Computed values

According to DFT-r2SCAN, SrCa2Au6 (Immm) has a states at Fermi level with spin-orbit coupling of 0.31 per eV per atom.
At the r2SCAN+rVV10 level, Cd4 S3 Se1 (Pmn21) shows a shear modulus of 15.3 GPa, a Young's modulus of 42.4 GPa, a Poisson ratio of 0.38, a density of 5.02 g/cm³, a hydrostatic bulk modulus of 60.5 GPa and a universal anisotropy index of 0.21.
At the DFT-r2SCAN level, RhZn8 (I4/mmm) shows a shear modulus of 35.5 GPa, a Young's modulus of 96.7 GPa, a Poisson ratio of 0.36, a density of 8.40 g/cm³, a hydrostatic bulk modulus of 115 GPa and a universal anisotropy index of 2.7.
According to r2SCAN+rVV10, SmOBr (P4/nmm) (at 600 K) has a median speed (heat carriers along the worst direction) of 1.1 km/s and a median lifetime (heat carriers along the worst direction) of 3.3 ps.